DFT results

Within SCAN+rVV10, Mg2STe (I-42d) is found to have a unit cell volume of 436.4 Å³ and a number of formula units Z of 4. Zr4Ti2NbBi (Amm2) was studied in PET-OMat-S (machine-learned potential), where its unit cell volume (Z = 2) equals 341.9 Å³ and its volume per atom equals 21.37 Å³. V5Ge2B (I4/mcm) was studied in r2SCAN, where its cell volume (32 atoms) equals 396.8 Å³. Within r2SCAN, LuMn2Te5 (P4/nmm) is found to have a cell volume of 497.4 Å³ and a number of atoms in the cell of 16. CdHgSn2S4 (I-42m) was studied in r2SCAN, where its volume of the unit cell equals 474.9 Å³ and its number of atoms in the cell equals 16. Mg3Hf3Cu3ZnIn2 (Imm2) was studied in BEEF-vdW, where its cell volume V (24 atoms) equals 444.0 Å³. rock-salt yttrium monoselenide (Fm-3m) was studied in PBE, where its conventional cell volume (Z = 4) equals 192.1 Å³. HfSeS2 (Pm) was studied in HSE06+D3, where its conventional cell volume (8 atoms) equals 164.2 Å³. Within PET-OMAD-S (machine-learned potential), GaAl2BN4 (P3m1) is found to have a unit-cell volume of 76.71 Å³, a number of atoms in the cell of 8 and a volume per atom of 9.589 Å³. Within r2SCAN, KCu3Se2 (P-3m1) (remark: doubtful: two programs disagree under PBEsol) is found to have a unit-cell volume of 152.3 Å³ and a number of formula units Z of 1. BaCaPt2Zn2 (P-3m1) was studied in r2SCAN, where its cell volume V equals 138.7 Å³ and its number of formula units Z equals 1. Within LAK, LiAu3 (Pm-3m) is found to have a unit-cell volume (Z = 1) of 71.89 Å³. Nb3Mo3RuRh (Pmm2) was studied in HSE06, where its unit cell volume (Z = 1) equals 126.7 Å³. Within SCAN, SiSn (Pmma) is found to have a unit cell volume of 106.7 Å³ and a number of formula units Z of 2. Within r2SCAN, Cs2NaInBr4 (P2/m) is found to have a volume of the conventional unit cell of 316.3 Å³ and a number of formula units Z of 1. Within PBEsol, FeNiAs (P-62m) is found to have a unit cell volume (Z = 3) of 107.3 Å³.